Simulation summary

| compound | symmetry | theory | result |
|---|---|---|---|
| orthorhombic PtSi2 | #58 | hybrid DFT (HSE06) | unit-cell volume (Z = 2) 94.47 Å³; volume per atom 15.74 Å³ |
| tetragonal Zr4CdGa | #97 | MACE-MPA-0 (machine-learned potential) | unit-cell volume 261.9 Å³; number of formula units Z 2 |
| SiGe3O8 | Immm | PBEsol+D3 | unit-cell volume (24 atoms) 218.2 Å³; volume per atom 9.092 Å³ |
| La2Al3Sn | Pmm2 | HISS | unit-cell volume (6 atoms) 155.6 Å³; volume per atom 25.94 Å³ |
| tetragonal Ta3Ni2C3 | #139 | DFT (r2SCAN) | unit-cell volume 183.5 Å³; number of formula units Z 2 |
| Zr5Si3N | P63/mcm | DFT (r2SCAN) | unit-cell volume (18 atoms) 304.9 Å³ |
| hexagonal NbWIr6 | #187 | DFT (PBEsol) | unit-cell volume 115.6 Å³; number of formula units Z 1; volume per atom 14.45 Å³ |
| monoclinic Ba2CeF8 | #12 | DFT (r2SCAN) | unit-cell volume (Z = 2) 343.4 Å³ |
| MnP-type IrSi | Pnma | DFT (PBEsol) | unit-cell volume 112.2 Å³; number of formula units Z 4 |
| TiZrZn2 | Fm-3m | DFT (LDA) | unit-cell volume 251.7 Å³; number of atoms in the cell 16; volume per atom 15.73 Å³ |
| RbCuGeF6 | P312 | DFT (r2SCAN) | unit-cell volume 151.9 Å³; number of atoms in the cell 9 |
| Sr4PtTi3O12 | P4/m | DFT (r2SCAN) | unit-cell volume (Z = 1) 239.8 Å³ |